Simulation summary

Formula  Symmetry  Case  Functional  Result
fresnoite (Ba₂TiSi₂O₈)  -  (100) face, terminated by O over Ba  r2SCAN meta-GGA  outer atoms move out from slab middle (O) -0.12 Å
Y₂Pd₅Si₂(101) slab  P4/mmm, tetragonal  terminated by a half-occupied layer of YPd over Pd  r2SCAN meta-GGA  outer atoms move out from slab middle (Pd) -0.25 Å; outer atoms move out from slab middle (Y) -0.32 Å
WSb₂O₆(100) slab  P-1, triclinic  terminated by Sb over O and O  r2SCAN meta-GGA  outer atoms move out from slab middle (Sb) -0.45 Å
C₄H₁₀N₂O₁₀Zn(100) slab  C2/c, monoclinic  terminated by O over 2 H  r2SCAN+rVV10  outer atoms move out from slab middle (O) -0.58 Å
cubic double perovskite Rb₂KBiF₆(100) slab  -  terminated by a half-occupied layer of Rb over F  r2SCAN meta-GGA  outer atoms move out from slab middle (Rb) -0.59 Å
Rb₂MoS₄(101) slab  Pnma, orthorhombic  terminated by 2 S over Rb  r2SCAN+rVV10  outer atoms move out from slab middle (S) -0.05 Å
3R-CuCrO₂(11-20) slab  -  terminated by CuCrO₂ over CuCrO₂  r2SCAN+U  outer atoms move out from slab middle (Cu) -0.18 Å; outer atoms move out from slab middle (Cr) -0.15 Å; outer atoms move out from slab middle (O) -0.04 Å
V4O7  P-1  (001) surface, ending in O over VO  r2SCAN meta-GGA  outer atoms move out from slab middle (O) -0.04 Å
hexagonal ZrP(0001) slab  -  terminated by a half-occupied layer of P over Zr  r2SCAN meta-GGA  outer atoms move out from slab middle (P) -0.11 Å
La₃P₂Te(10-10) slab  P-3m1, trigonal  terminated by a half-occupied layer of LaTe over LaP  r2SCAN+rVV10  outer atoms move out from slab middle (Te) 0.16 Å; outer atoms move out from slab middle (La) -0.31 Å
Pt₆B(001) slab  C2/c, monoclinic  terminated by 3 Pt over B  r2SCAN meta-GGA  outer atoms move out from slab middle (Pt) 0.03 Å
BeSnAsP(010) slab  I2₁2₁2₁, orthorhombic  terminated by As over a half-occupied layer of P and Be₂Sn₂  r2SCAN meta-GGA  outer atoms move out from slab middle (As) -0.07 Å
pinchite (Hg₅O₄Cl₂)  -  (010) face, terminated by a half-occupied layer of Hg over Cl  r2SCAN meta-GGA  outer atoms move out from slab middle (Hg) -0.80 Å
Zr₅Si₃N(11-22) slab  P6₃/mcm, hexagonal  terminated by Si over 2 Zr  r2SCAN meta-GGA  outer atoms move out from slab middle (Si) -0.23 Å
CuIn₂PSe₂(001) slab  I-4m2, tetragonal  terminated by a half-occupied layer of Cu over Se  r2SCAN+rVV10  outer atoms move out from slab middle (Cu) -1.18 Å
BaNi₂(PO₄)₂(01-12) slab  R-3, rhombohedral  terminated by O over Ni  r2SCAN+U  outer atoms move out from slab middle (O) 0.00 Å